Computed values

MoHfN2 in Pnnm, No. 58
functional: PET-MAD-S 1.6 (machine-learned potential)
cell volume V: 88.04 Å³
number of formula units Z: 2

perovskite-type Rh3ErC
functional: DFT-PBEsol
cell volume V (5 atoms): 69.52 Å³
volume per atom: 13.90 Å³

Au4Li in I4/mmm
functional: r²SCAN+D4+SOC
cell volume V: 162.3 Å³
number of atoms in the cell: 10

PbBiO2Cl in Cmcm
functional: r²SCAN0
cell volume V (Z = 4): 388.6 Å³